Formula & Space group & Functional & Lead of the best altermagnetic order over the best other [meV per magnetic atom] \\
\hline
tetragonal SrCoGe & I4$_1$md & r2SCAN & -91.6 \\